Simulation summary

compound  space group  theory  result
trigonal Li₄Ho₃ScTe₈  P3m1  r2SCAN+rVV10  cell volume 478.9 Å³; number of atoms in the cell 16
tetragonal LuBiAl₂O₆  P4/mmm  MACE-MPA-0+D3(BJ) (machine-learned potential)  cell volume 102.2 Å³; number of atoms in the cell 10
monoclinic La₂AlSbTe₆  Cm  LDA  cell volume 683.6 Å³; number of atoms in the cell 20
hexagonal Lu₃CuGeS₇  P6₃  HSE06  cell volume 475.2 Å³; number of formula units Z 2; volume per atom 19.80 Å³
monoclinic Mo₂S₃Se  Pm  HSE06+D3(BJ)  cell volume 102.8 Å³; number of formula units Z 1
HfZr4N4  C2/m  r2SCAN  cell volume (18 atoms) 240.1 Å³
zinc-blende CdSe  F-43m  PBEsol  cell volume 224.9 Å³; number of formula units Z 4
tetragonal La₂TiScO₆  P4/mmm  PBEsol  cell volume (10 atoms) 124.8 Å³
orthorhombic Rb₂Ni₃As₄  Fmmm  r2SCAN+rVV10  cell volume (Z = 4) 1017 Å³
tetragonal CuIn₄AlSe₈  P4̄2m  HISS+SOC  cell volume (Z = 1) 380.5 Å³
orthorhombic Ru₃Co₅  Pmm2  PBE  cell volume 95.36 Å³; number of atoms in the cell 8; volume per atom 11.92 Å³
PdNi3Al4  P4/mmm  PBEsol  cell volume 98.71 Å³; number of formula units Z 1; volume per atom 12.34 Å³
tetragonal Hg₇S₅Se₂  I4̄m2  PET-MAD-S 1.6+D3(BJ) (machine-learned potential)  cell volume 747.5 Å³; number of atoms in the cell 28
tetragonal CsInS₂  I4̄2d  PBEsol  cell volume 502.6 Å³; number of formula units Z 4
Nd4Ga2O9  P21/c  r2SCAN  cell volume (60 atoms) 936.6 Å³; volume per atom 15.61 Å³
triclinic C₁₄H₁₇NO₃  P1̄  r2SCAN+rVV10  cell volume (70 atoms) 598.5 Å³; volume per atom 8.550 Å³
rhombohedral Hg₂Zn₃S₃Te₂  R3m  r2SCAN+rVV10  cell volume (hexagonal axes) 757.7 Å³; number of atoms in the cell 30; volume per atom 25.26 Å³
trigonal BaPbZn₂O₂S₂  P3m1  LDA+U  cell volume (Z = 1) 154.5 Å³
hexagonal Sc₂CO  P6̄m2  AM05  cell volume 55.15 Å³; number of formula units Z 1
rhombohedral BaCu₂Ga  R3̄m  r2SCAN  cell volume (hexagonal axes, Z = 3) 269.6 Å³
LiC2O2  C2/m  HSE06  cell volume (20 atoms) 224.9 Å³
corundum-type dimanganese trioxide  -  MACE-MPA-0 (machine-learned potential)  cell volume (hexagonal axes, Z = 6) 327.1 Å³
InSbTe3  R3m  r2SCAN+rVV10  cell volume (hexagonal axes, Z = 3) 481.8 Å³
rhombohedral ScAlO₃ (scandium orthoaluminate)  R3c  r2SCAN  cell volume (hexagonal axes) 292.8 Å³; number of formula units Z 6
cubic Nb₃Ga  Pm3̄m  PBE  cell volume (4 atoms) 69.27 Å³
tetragonal CsNaZn₂P₂  P4mm  B3PW91  cell volume 150.0 Å³; number of atoms in the cell 6; volume per atom 25.00 Å³
PbSn2Te3  P-3m1  r2SCAN+rVV10  cell volume 194.7 Å³; number of formula units Z 1; volume per atom 32.45 Å³
high-pressure clinoenstatite (magnesium metasilicate)  C2/c  r2SCAN  cell volume 403.6 Å³; number of atoms in the cell 40
TlSbSeS  P-1  r2SCAN+rVV10  cell volume 225.8 Å³; number of atoms in the cell 8; volume per atom 28.22 Å³
W3Ni2Ir2  Cmmm  r2SCAN  cell volume (Z = 2) 191.8 Å³; volume per atom 13.70 Å³
Mo2Ru2CoIrSi6  Fmm2  r2SCAN+SOC  cell volume (Z = 4) 726.0 Å³; volume per atom 15.13 Å³
ZnWO4  C2  r2SCAN  cell volume 552.4 Å³; number of atoms in the cell 48; volume per atom 11.51 Å³